| Formula | Space group | Theory | Result |
|---|---|---|---|
| Mg3Zn2Ga | #65 | r²SCAN | electrons per atom (filled shells, Zn 3d) 10; band centre from the Fermi level (filled shells, Zn 3d) -7.70 eV; electrons per atom (filled shells, Ga 4s) 1.7; band centre from the Fermi level (filled shells, Ga 4s) -6.26 eV; electrons per atom (filled shells, Ga 4p) 3.4; band centre from the Fermi level (filled shells, Ga 4p) -2.97 eV |
| Mn2Pd3Au2 | #12 | r²SCAN | electrons per atom (filled shells, Mn 3d) 5.4; band centre from the Fermi level (filled shells, Mn 3d) -3.33 eV; electrons per atom (filled shells, Pd 4d) 9.4; band centre from the Fermi level (filled shells, Pd 4d) -2.70 eV; electrons per atom (filled shells, Au 5d) 9.7; band centre from the Fermi level (filled shells, Au 5d) -4.76 eV |
| K2Zn2CrSe4 | C2/m | r2SCAN+rVV10 | electrons per atom (filled shells, K 3p) 6.0; band centre from the valence band top (filled shells, K 3p) -14.25 eV; electrons per atom (filled shells, Zn 3d) 10; band centre from the valence band top (filled shells, Zn 3d) -6.99 eV; electrons per atom (filled shells, Cr 3d) 4.8; band centre from the valence band top (filled shells, Cr 3d) -1.20 eV |
| HoCuSb2 | #129 | r²SCAN | electrons per atom (filled shells, Ho 5d) 2.3; band centre from the Fermi level (filled shells, Ho 5d) -2.97 eV; electrons per atom (filled shells, Cu 3d) 9.8; band centre from the Fermi level (filled shells, Cu 3d) -3.25 eV; electrons per atom (filled shells, Sb 5s) 1.6; band centre from the Fermi level (filled shells, Sb 5s) -9.73 eV |
| KLuCr2O8 | #164 | r²SCAN | electrons per atom (filled shells, Cr 3d) 3.9; band centre from the valence band top (filled shells, Cr 3d) -3.59 eV; electrons per atom (filled shells, O 2p) 4.7; band centre from the valence band top (filled shells, O 2p) -1.97 eV |
| Pa2N3H | #12 | r²SCAN | electrons per atom (filled shells, H 1s) 1.1; band centre from the valence band top (filled shells, H 1s) -3.22 eV |
| C16H14N3O4Re | #4 | r2SCAN+rVV10 | electrons per atom (filled shells, N 2p) 3.3; band centre from the valence band top (filled shells, N 2p) -5.33 eV; electrons per atom (filled shells, H 1s) 0.6; band centre from the valence band top (filled shells, H 1s) -6.20 eV; electrons per atom (filled shells, Re 5d) 5.6; band centre from the valence band top (filled shells, Re 5d) -3.03 eV |
| LaCo3Si7 | #167 | r²SCAN | electrons per atom (filled shells, La 5d) 2.6; band centre from the Fermi level (filled shells, La 5d) -4.18 eV; electrons per atom (filled shells, La 4f) 0.3; band centre from the Fermi level (filled shells, La 4f) -2.52 eV; electrons per atom (filled shells, Co 3d) 8.0; band centre from the Fermi level (filled shells, Co 3d) -2.51 eV |
| Mo3Zn3N | #227 | r²SCAN | electrons per atom (filled shells, Mo 4d) 5.3; band centre from the Fermi level (filled shells, Mo 4d) -2.93 eV; electrons per atom (filled shells, Zn 3d) 9.9; band centre from the Fermi level (filled shells, Zn 3d) -7.97 eV; electrons per atom (filled shells, N 2p) 4.0; band centre from the Fermi level (filled shells, N 2p) -6.64 eV |
| LaMgAg4Al2 | #166 | r²SCAN | electrons per atom (filled shells, La 5d) 2.2; band centre from the Fermi level (filled shells, La 5d) -1.73 eV; electrons per atom (filled shells, La 4f) 0.1; band centre from the Fermi level (filled shells, La 4f) -1.86 eV; electrons per atom (filled shells, Ag 4d) 9.8; band centre from the Fermi level (filled shells, Ag 4d) -5.42 eV |
| K3CaHAs2O8 | #12 | r²SCAN | electrons per atom (filled shells, As 4p) 1.2; band centre from the valence band top (filled shells, As 4p) -3.98 eV; electrons per atom (filled shells, O 2p) 5.1; band centre from the valence band top (filled shells, O 2p) -1.75 eV |
| LaCuAg2 | C2/c | r²SCAN | electrons per atom (filled shells, La 5d) 2.5; band centre from the Fermi level (filled shells, La 5d) -2.22 eV; electrons per atom (filled shells, La 4f) 0.2; band centre from the Fermi level (filled shells, La 4f) -2.32 eV; electrons per atom (filled shells, Cu 3d) 9.7; band centre from the Fermi level (filled shells, Cu 3d) -2.98 eV |
| Ba3BiRu2O9 | C2/c | r²SCAN | electrons per atom (filled shells, Ru 4d) 5.7; band centre from the valence band top (filled shells, Ru 4d) -4.22 eV; electrons per atom (filled shells, O 2p) 5.0; band centre from the valence band top (filled shells, O 2p) -3.35 eV |
| KCuRhBr6 | #5 | r2SCAN+U+rVV10 | electrons per atom (filled shells, Br 4p) 5.4; band centre from the valence band top (filled shells, Br 4p) -2.28 eV |
| Cm6TeO12 | #148 | r²SCAN | electrons per atom (filled shells, Cm 6d) 1.2; band centre from the valence band top (filled shells, Cm 6d) -3.56 eV; electrons per atom (filled shells, Cm 5f) 7.1; band centre from the valence band top (filled shells, Cm 5f) -1.24 eV; electrons per atom (filled shells, Te 5s) 0.8; band centre from the valence band top (filled shells, Te 5s) -10.45 eV |
| ScAlSe3 | Ama2 | r2SCAN+rVV10 | electrons per atom (filled shells, Sc 3d) 1.6; electrons per atom (filled shells, Al 3p) 1.7; electrons per atom (filled shells, Se 4p) 4.7; band centre from the valence band top (filled shells, Se 4p) -2.14 eV |
| NiSbAs | #10 | r²SCAN | electrons per atom (filled shells, Ni 3d) 8.8; band centre from the Fermi level (filled shells, Ni 3d) -2.64 eV; electrons per atom (filled shells, Sb 5s) 1.7; band centre from the Fermi level (filled shells, Sb 5s) -9.65 eV; electrons per atom (filled shells, Sb 5p) 3.3; band centre from the Fermi level (filled shells, Sb 5p) -3.60 eV |
| Mg6MnS8 | Fm-3m | r²SCAN | electrons per atom (filled shells, Mn 3d) 5.3; band centre from the valence band top (filled shells, Mn 3d) -3.07 eV; electrons per atom (filled shells, S 3p) 5.3; band centre from the valence band top (filled shells, S 3p) -2.21 eV |
| C10H24BrN2NaO5 | C2 | r2SCAN+rVV10 | electrons per atom (filled shells, H 1s) 0.6; band centre from the valence band top (filled shells, H 1s) -5.27 eV; electrons per atom (filled shells, Br 4p) 5.7; band centre from the valence band top (filled shells, Br 4p) -0.10 eV |
| Fe2CoB2 | P4/mbm | r²SCAN | electrons per atom (filled shells, Fe 3d) 6.7; band centre from the Fermi level (filled shells, Fe 3d) -3.31 eV; electrons per atom (filled shells, Co 3d) 7.7; band centre from the Fermi level (filled shells, Co 3d) -3.04 eV; electrons per atom (filled shells, B 2p) 2.8; band centre from the Fermi level (filled shells, B 2p) -5.14 eV |
| Sc2As | #62 | r²SCAN | electrons per atom (filled shells, Sc 3d) 2.0; band centre from the Fermi level (filled shells, Sc 3d) -1.72 eV; electrons per atom (filled shells, As 4s) 1.6; band centre from the Fermi level (filled shells, As 4s) -11.69 eV; electrons per atom (filled shells, As 4p) 4.1; band centre from the Fermi level (filled shells, As 4p) -3.76 eV |
| Sc3ZrCu2 | #99 | r²SCAN | electrons per atom (filled shells, Sc 3d) 1.9; band centre from the Fermi level (filled shells, Sc 3d) -1.25 eV; electrons per atom (filled shells, Zr 4d) 3.3; band centre from the Fermi level (filled shells, Zr 4d) -1.28 eV; electrons per atom (filled shells, Cu 3d) 9.7; band centre from the Fermi level (filled shells, Cu 3d) -3.30 eV |
| LaCoAl | #12 | r²SCAN | electrons per atom (filled shells, La 5d) 2.4; band centre from the Fermi level (filled shells, La 5d) -2.24 eV; electrons per atom (filled shells, La 4f) 0.3; band centre from the Fermi level (filled shells, La 4f) -1.27 eV; electrons per atom (filled shells, Co 3d) 8.0; band centre from the Fermi level (filled shells, Co 3d) -1.55 eV |
| Mg3Pt2Au | #123 | r²SCAN | electrons per atom (filled shells, Pt 5d) 9.4; band centre from the Fermi level (filled shells, Pt 5d) -3.44 eV; electrons per atom (filled shells, Au 5d) 9.8; band centre from the Fermi level (filled shells, Au 5d) -5.10 eV |
| K3BiP2S8 | #19 | r2SCAN+rVV10 | electrons per atom (filled shells, K 3p) 6.0; band centre from the valence band top (filled shells, K 3p) -13.07 eV; electrons per atom (filled shells, Bi 6s) 2.0; band centre from the valence band top (filled shells, Bi 6s) -10.08 eV; electrons per atom (filled shells, Bi 6p) 2.1; electrons per atom (filled shells, P 3p) 2.8 |
| GaP2O6F | C2/c | r²SCAN | electrons per atom (filled shells, Ga 4s) 0.5; band centre from the valence band top (filled shells, Ga 4s) -7.20 eV; electrons per atom (filled shells, Ga 4p) 0.7; band centre from the valence band top (filled shells, Ga 4p) -4.73 eV; electrons per atom (filled shells, P 3p) 1.1; band centre from the valence band top (filled shells, P 3p) -5.78 eV |
| ScTiMo2C3 | #8 | r²SCAN | electrons per atom (filled shells, Sc 3d) 1.9; band centre from the Fermi level (filled shells, Sc 3d) -2.98 eV; electrons per atom (filled shells, Ti 3d) 2.8; band centre from the Fermi level (filled shells, Ti 3d) -2.72 eV; electrons per atom (filled shells, Mo 4d) 5.0; band centre from the Fermi level (filled shells, Mo 4d) -3.51 eV |
| Sr7YbIr2O12 | #155 | r²SCAN | electrons per atom (filled shells, Yb 5d) 1.2; band centre from the Fermi level (filled shells, Yb 5d) -4.04 eV; electrons per atom (filled shells, Yb 4f) 13.2; band centre from the Fermi level (filled shells, Yb 4f) -1.35 eV; electrons per atom (filled shells, Ir 5d) 6.9; band centre from the Fermi level (filled shells, Ir 5d) -3.17 eV |
| CoCrO4·H2O | #15 | r2SCAN+U | electrons per atom (filled shells, Co 3d) 7.1; band centre from the valence band top (filled shells, Co 3d) -2.50 eV; electrons per atom (filled shells, Cr 3d) 3.9; band centre from the valence band top (filled shells, Cr 3d) -4.38 eV; electrons per atom (filled shells, O 2p) 4.8; band centre from the valence band top (filled shells, O 2p) -3.40 eV |
| ScRhIrGa | #216 | r²SCAN | electrons per atom (filled shells, Sc 3d) 1.9; band centre from the Fermi level (filled shells, Sc 3d) -3.19 eV; electrons per atom (filled shells, Rh 4d) 8.4; band centre from the Fermi level (filled shells, Rh 4d) -3.07 eV; electrons per atom (filled shells, Ir 5d) 8.1; band centre from the Fermi level (filled shells, Ir 5d) -3.20 eV |
| La2(CN2)3 | R-3c | r²SCAN | electrons per atom (filled shells, La 5d) 1.2; band centre from the valence band top (filled shells, La 5d) -3.23 eV; electrons per atom (filled shells, La 4f) 0.2; band centre from the valence band top (filled shells, La 4f) -1.79 eV; electrons per atom (filled shells, C 2p) 1.9; band centre from the valence band top (filled shells, C 2p) -4.19 eV |
| Sc3Co2Ni | P4/mmm | r²SCAN | electrons per atom (filled shells, Sc 3d) 2.0; band centre from the Fermi level (filled shells, Sc 3d) -1.89 eV; electrons per atom (filled shells, Co 3d) 7.9; band centre from the Fermi level (filled shells, Co 3d) -1.79 eV; electrons per atom (filled shells, Ni 3d) 8.9; band centre from the Fermi level (filled shells, Ni 3d) -2.04 eV |